First-principles data

Calculations on TiHfSi (space group Cmcm) with PBEsol yield a unit cell volume of 200.6 Å³ and a number of atoms in the cell of 12. With r²SCAN, we obtain for Mn3Cu (space group C2/m) a unit cell volume of 110.2 Å³, a number of formula units Z of 2 and a volume per atom of 13.77 Å³.